DFT results

| compound | symmetry | method | result |
|---|---|---|---|
| C15H8Cl5NO | P-1, #2 | r2SCAN+rVV10 | effective mass of holes in a direction inclined at 9° to [111] 19 m₀ |
| C3H10N2TeZn | Pbcm, #57 | r2SCAN+rVV10 | hole effective mass along [001] 1.1 m₀; m_h* along b 6.6 m₀; hole effective mass along the a axis 18 m₀ |
| BaAs2O6 | C2/c, #15 | r²SCAN | m_h at 7° to the (001) plane normal 1.0 m₀; effective hole mass along a direction 7° from the a axis 8.7 m₀ |
| CaNiOTe | P2_1/m, #11 | r²SCAN | hole eff. mass (2° from bc-plane normal) 0.34 m₀; m_h* along b 1.2 m₀; m* of holes at 2° from the c-axis 4.3 m₀ |
| MgSO3·6H2O | R3, #146 | r2SCAN+rVV10 | basal-plane hole effective mass 22 m₀; hole effective mass along [001] 13 m₀ |
| Ag2HgSCl2 | Cmc2_1, #36 | r2SCAN+rVV10 | m_h* along b 1.1 m₀; hole effective mass along [001] 5.3 m₀; hole effective mass along the a axis 6.5 m₀ |
| WTeBr9 | P2_1/m, #11 | r2SCAN+U+rVV10 | m_h* along b 1.1 m₀; effective mass of holes in a direction inclined at 8° to [101] 2.9 m₀; effective mass of holes in a direction inclined at 15° to [10−1] 13 m₀ |
| RbCdScCl6 | P-31c | r2SCAN+rVV10 | basal-plane hole effective mass 7.6 m₀ |
| C12H6N4 | P-1, #2 | r2SCAN+rVV10 | m* of holes at 10° from the c-axis 0.75 m₀; effective hole mass along a direction 19° from the a axis 7.8 m₀; hole mass 11° off the (010) normal 35 m₀ |
| C2H6N6 | P2_1/c, #14 | r2SCAN+rVV10 | m_h* (⊥ ab plane) 5.0 m₀; m_h* along b 14 m₀; hole effective mass along the a axis 42 m₀ |
| Cs2SnTe3O12 | R-3m, #166 | r²SCAN | basal-plane hole effective mass 4.7 m₀; hole effective mass along [001] 2.3 m₀ |
| LaAgNb2O7 | I-4m2 | r²SCAN | basal-plane hole effective mass 5.3 m₀; hole effective mass along [001] 3.3 m₀ |
| CaNbF6 | C2/m, #12 | r²SCAN | m_h* along b 18 m₀; m_h at 21° to the (001) plane normal 18 m₀ |
| Sr2HIO6 | P1 | r²SCAN | m_h* (5° from b) 2.5 m₀; effective mass of holes in a direction inclined at 5° to [10−1] 7.5 m₀ |
| Cs4Ca3H10 | I4/mmm, #139 | r²SCAN | basal-plane hole effective mass 1.2 m₀; hole effective mass along [001] 21 m₀ |
| CrTiVS4 | Cm, #8 | r²SCAN | m_h* along b 0.92 m₀; m* of holes at 13° from the c-axis 2.5 m₀; hole eff. mass (13° from bc-plane normal) 4.2 m₀ |